W5Ru3 (Pm) (on the lattice of W5Mo3) was studied in PBEsol+DMFT, where its electronic heat capacity coefficient γ equals 16.896 mJ/(mol K²). cubic Ti6Al2O (Fm-3m) was studied in PBEsol+DMFT, where its electronic heat capacity coefficient γ equals 2.772 mJ/(mol K²). monoclinic HfTaTiSi6 (P2) was studied in PBEsol+DMFT, where its electronic heat capacity coefficient γ equals 6.048 mJ/(mol K²). monoclinic Ta2CrMn2Fe (C2/m) was studied in PBEsol+DMFT, where its electronic heat capacity coefficient γ equals 59.496 mJ/(mol K²).